Simulation summary

| Compound | Space group | Theory | Calculated E_gap [eV] |
|---|---|---|---|
| Ca5MnP4 | Cm | HSE06 | 2.01 |